DFT results

At the DFT (LDA) level, the (101) surface of Sr4IrAu (P4/mmm) (8.5 Å film) shows a work function of 1.51 eV.

According to hybrid DFT (HSE06), Ru1 V7 (I4/mmm, #139) (-1.5% uniaxial strain along [001]) has a theoretical band gap of 0.00 eV.

According to r²SCAN+rVV10, NaLaTeS (R-3m) has an electrons per atom (filled shells, La 5d) of 1.7, an electrons per atom (filled shells, La 4f) of 0.2, a band centre from the valence band top (filled shells, La 4f) of -1.16 eV, an electrons per atom (filled shells, Te 5s) of 1.8, a band centre from the valence band top (filled shells, Te 5s) of -9.52 eV and an electrons per atom (filled shells, Te 5p) of 5.0.

At the DFT (r2SCAN) level, As4 Co1 La2 Pt3 (P-4m2, #115) shows an elastic constant (C11) of 183 GPa, an elastic constant (C12) of 85.1 GPa, an elastic constant (C13) of 105 GPa, an elastic constant (C33) of 196 GPa, an elastic constant (C44) of 59.4 GPa and an elastic constant (C66) of 43.8 GPa.

At the r²SCAN+U level, Cr1 F6 Ir1 (R-3, #148) shows an electron density of states mass of 6.2 m_e, an effective density of conduction states at 300 K of 3.9e+20 per cm³, a distance to the next conduction band of its spin of 0.00 eV, a distance to the conduction bottom of the other spin of 0.28 eV, a hole mass of 7.8 m_e and a hole density of states mass of 4.3 m_e.

At the DFT (r2SCAN) level, MgIn5Sn (P4/mmm) shows an absorption of a small sphere in water (400 to 700 nm) of 5.5 μm²/μm³ and an absorption of a small sphere in water (700 to 1350 nm) of 1.6 μm²/μm³.

At the DFT (PBEsol) level, Zr2PtNi2 (P4/mbm) shows a density of states within about 0.4 eV of the Fermi level of 0.678 states/eV per atom.

At the DFT (r2SCAN) level, O6 Te2 Ti1 (P2_1/c, #14) (at 300 K) shows a cubic forces at classical thermal displacements percent of harmonic of 16, a four phonon percent of heat carrying phonons scattering of 22 and a tunnelling percent of conductivity of 28.

According to hybrid DFT (HSE06), Ag4 Bi3 Cr15 Mn1 O56 Sr1 (P1, #1) has a theoretical band gap of 1.76 eV.

According to r²SCAN+rVV10 with HSE06 band edges, fluorine on the sulfur site (F_S) in cinnabar (mercury(II) sulfide) has a zero phonon line (electron capture at charge 0) of 1.35 eV, a relaxation energy (electron capture at charge 0) of 1.23 eV, a mean phonon energy (electron capture at charge 0) of 5 meV, a lower bound on the Huang Rhys factor (electron capture at charge 0) of 247.7 and a classical barrier to nonradiative capture (electron capture at charge 0) of 0.00 eV.

According to r²SCAN+U and HSE06, Nb1 O6 Sr2 V1 (I4/m, #87) has a strongest infrared line of 555 cm-1, a strongest infrared line's intensity of 3524 km/mol, a total infrared intensity of 14199 km/mol and a highest polar longitudinal frequency of 780 cm-1.

At the DFT (r2SCAN) level, Al1 Ca1 O6 Sc1 Si1 (C2, #5) (at 300 K) shows a frequency below which heat is carried (50%) of 82 cm-1 and a frequency below which heat is carried (90%) of 232 cm-1.